LiMnN2 (lithium manganese nitride) (space group I-42d, No. 122), (101) surface plane by r²SCAN -> surface energy 1.1 J/m²
ordered Cd0.5Zn0.5Se (space group I-42d, No. 122), native Cd interstitial (Cd(i)) by r²SCAN+rVV10 with HSE06 band edges (remark: further charges may be stable) -> transition level above valence band (+2/+1) 1.69 eV, transition level below conduction band (+2/+1) 0.21 eV
MgZn2O3 (space group P-3m1), (11-20) surface, 9.0 Å film by TM -> surface electron affinity 4.3 eV
pyrochlore Tm2Ru2O7 by PBEsol+U (remark: without LO-TO splitting) -> highest zone-center phonon 731 cm⁻¹
YHfAg6 (space group Pmm2) by r²SCAN -> volume 19 Å³ per atom
Mn3Cu4Ge2 (manganese copper germanide) (space group P-62m, No. 189) by r²SCAN -> bulk modulus 117 GPa
Pb3FeF9·H2O (space group P-1, No. 2) by r²SCAN+U -> formation energy -2.3 eV per atom
Be10Si3O16 (space group P-4, No. 81) by r²SCAN -> volume 8 Å³ per atom
intermetallic Ti5Ni3 (space group P4/mmm, No. 123) by r²SCAN+rVV10 (remark: the magnetic order is undecided) -> largest atomic moment 0.33 μB, magnetisation 0.00 T, size of the spin polarisation at Fermi level 0.00 %, lead of parallel spins over the best other order -3 meV per magnetic atom
Ni0.25Zn0.75Cr2O4 (space group Fd-3m, No. 227), random mixed crystal by r²SCAN+U -> volume 10 Å³ per atom
ZrGeO4 (zirconium orthogermanate) (space group I41/a, No. 88) by an optimally tuned hybrid with spin-orbit coupling -> computed band gap 6.4 eV
intermetallic HoPdBi (space group F-43m, No. 216) by r²SCAN -> vibrational free energy (50 K) 19 meV/atom, vibrational free energy (100 K) 12 meV/atom, vibrational free energy (200 K) -16 meV/atom, vibrational free energy (298 K) -55 meV/atom, vibrational free energy (600 K) -221 meV/atom, vibrational free energy (1000 K) -500 meV/atom
C24H30N4O6P2 (space group P-1, No. 2) by r²SCAN+rVV10 -> elastic constant (C45) 5.2 GPa, elastic constant (C46) 3.2 GPa, elastic constant (C56) 4.1 GPa
Ba2SrBN3 (space group P4/mmm, No. 123) by r²SCAN + SOC -> valence spin splitting 0.00 meV, valence spin splitting coefficient α 0.00 eV Å, conduction spin splitting 0.00 meV, conduction spin splitting coefficient α 0.00 eV Å
ordered CdSe0.125S0.375Te0.5 (space group Pm, No. 6), at 3 GPa by HSE06 -> longest distance from S to its first shell of neighbours 2.587 Å, change in volume -5.526 %
MnCu2B4 (manganese copper boride) (space group Immm, No. 71) by MACE-MPA-0 (machine-learned potential) (remark: doubtful: it relaxed to a cell whose proportions differ from the given one's by over 8%) -> shear modulus (Hill average) 60.97 GPa, Young's modulus (Hill average) 157.7 GPa, Poisson's ratio (Hill average) 0.293, longitudinal speed of sound in a polycrystal 5.681 km/s, transverse speed of sound in a polycrystal 3.072 km/s, elastic Debye temperature 504.7 K
intermetallic Ba3Ir2Ga4 (space group C2/m, No. 12) by r²SCAN -> interband ε2 (3 eV) 8.5, interband ε2 (5 eV) 6.2
intermetallic TiMo2In (space group Fm-3m, No. 225) by r²SCAN -> largest atomic moment 0.77 μB, magnetisation 0.39 T, size of the spin polarisation at Fermi level 29 %, lead of parallel spins over the best other order 9 meV per magnetic atom
intermetallic NiPtZn3 (space group C2/c, No. 15) by r²SCAN -> reflectance (450 nm) 55 %, reflectance (550 nm) 59 %, reflectance (633 nm) 59 %, reflectance (650 nm) 60 %
intermetallic NiAu, (001) slab, about 14 Å thick by HSE06 (remark: doubtful) -> work function 4.8 eV
ZnMn2O6 (zinc manganese oxide) (space group P-31m, No. 162), at 600 K by r²SCAN+U (remark: metallic, and in good metals electrons carry most of the heat; the lattice part leaves out scattering by electrons, so may be too high) -> lattice thermal conductivity (a) 4.1 W/(m K), lattice thermal conductivity (b) 4.1 W/(m K), lattice thermal conductivity (c) 2.0 W/(m K)
CsRbHgCl4 (space group P21/m) by r²SCAN+rVV10 -> distance to the next valence band 0.02 eV
P6/mmm TaB2(10-11) on Pnma Ca2Si(001) by r²SCAN+rVV10 with HSE06 band edges (remark: this method failed a lab check: a barrier's change between two metals on one substrate) -> electron barrier 0.43 eV, hole barrier 0.24 eV
Ti2InC (space group P63/mmc) by LAK (remark: without LO-TO splitting) -> highest zone-center phonon 632 cm⁻¹